First-principles data

## K2CdTiO4 in I-4, no. 82
PBEsol results
remark: doubtful
orientationally averaged effective hole mass (harmonic average): 5.837 m0

## Ta2WO8 in Cm, no. 8
PBEsol results
orientationally averaged effective hole mass (harmonic average): 2.403 m0

## hexagonal Ge2Bi2Te5 in P-3m1, -1.6% biaxial strain in the (0001) plane
LDA results
remark: doubtful: the gap is so narrow that the bands may be inverted
orientationally averaged effective hole mass (harmonic average): 0.049 m0

## C32H34N2O2Te2 in P-1
MS0 results
orientationally averaged effective hole mass (harmonic average): 2.867 m0

## Au3NbSeS2Te in Cm, no. 8
PBEsol results
orientationally averaged effective hole mass (harmonic average): 0.398 m0
G_Hill: 20.48 GPa
isotropic Young's modulus in the Voigt–Reuss–Hill (VRH) scheme: 52.18 GPa
maximum zone-centre vibrational frequency of the computational cell: 374.4 1/cm
alloy formation enthalpy from the R3m parent compounds Au3NbSe3Te and Au3NbS3Te: -1.897 meV atom⁻¹
isotropic Poisson ratio (VRH): 0.274

## TiHf2O6 in P-31m, no. 162
WC results
orientationally averaged effective hole mass (harmonic average): 0.811 m0
G_Hill: 114.6 GPa
isotropic Young's modulus in the Voigt–Reuss–Hill (VRH) scheme: 293.1 GPa
second-order elastic constant C11: 401.3 GPa
second-order elastic constant C12: 182.6 GPa

## Mg3TeSe2 in Immm, no. 71, -1% (010) biaxial strain
r2SCAN results
orientationally averaged effective hole mass (harmonic average): 0.465 m0
strain energy Es: 1.861 meV atom⁻¹
mean biaxial stress (tension positive): -1.343 GPa

## MnTiF6 in P-1, no. 2
PBEsol results
remark: doubtful
orientationally averaged effective hole mass (harmonic average): 1.572 m0